InS2Sc4Se (space group P2/m) / SevenNet-l3i5 (machine-learned potential) / unit cell volume (Z = 1) 162.1 Å³
ferroelectric LiNbO3 (space group R3c) / SevenNet-l3i5 (machine-learned potential) / unit cell volume (hexagonal axes) 333.5 Å³ / number of atoms in the cell 30 / volume per atom 11.12 Å³
NiO4Se (space group Cmcm) / HSE06 (remark: not the ground state) / unit cell volume (Z = 4) 284.6 Å³
BiLaO6Sc2 (space group R32) / PBE / unit cell volume (hexagonal axes, Z = 3) 404.2 Å³
Ge5Ni2Pt6Si3Sr4 (space group Fmm2) / HSE06 / unit cell volume 1497 Å³ / number of formula units Z 4
Cu5Ir (space group P4/mmm) / r2SCAN / unit cell volume 72.20 Å³ / number of formula units Z 1
AuHf2 (space group I4/mmm) / PBE / unit cell volume (Z = 2) 122.6 Å³
CsI3Tl (space group Pm-3m) / PBE+D3(BJ) / unit cell volume (5 atoms) 235.5 Å³ / volume per atom 47.09 Å³